Calculated properties

r2SCAN+rVV10 shifted to the HSE06 gap gives Na2SrP2S6·8H2O (C2/c) an onset of direct absorption at 1 per μm of 4.70 eV, a calculated onset above band gap of 0.18 eV, an onset of direct absorption at 10 per μm of 4.98 eV, a direct absorption at 589 nm of 0.00 per μm and an efficiency of an ideal solar cell 0.5 μm thick by direct absorption of 0.0 %.
r2SCAN shifted to the HSE06 gap predicts that BaV2O6 (C2/m) has an onset of direct absorption at 1 per μm of 4.08 eV, a calculated onset above band gap of 0.16 eV, an onset of direct absorption at 10 per μm of 4.29 eV, a direct absorption at 589 nm of 0.00 per μm and an efficiency of an ideal solar cell 0.5 μm thick by direct absorption of 0.0 %.
r2SCAN+rVV10 shifted to the HSE06 gap gives KAl2Br7 (P21/c) an onset of direct absorption at 1 per μm of 5.60 eV, a calculated onset above band gap of 0.22 eV, an onset of direct absorption at 10 per μm of 6.22 eV, a direct absorption at 589 nm of 0.00 per μm and an efficiency of an ideal solar cell 0.5 μm thick by direct absorption of 0.0 %.
r2SCAN shifted to the HSE06 gap predicts that ordered In0.5Al0.5F3 (P-31c) has an onset of direct absorption at 1 per μm of 7.87 eV, a calculated onset above band gap of 0.30 eV, an onset of direct absorption at 10 per μm of 8.23 eV, a direct absorption at 589 nm of 0.00 per μm and an efficiency of an ideal solar cell 0.5 μm thick by direct absorption of 0.0 %.